Computed values

| crystal | space group | theory | cell volume V (10 atoms) [Å³] |
|---|---|---|---|
| tetragonal Au₈PtNi | P4/m | DFT-r2SCAN | 165.8 |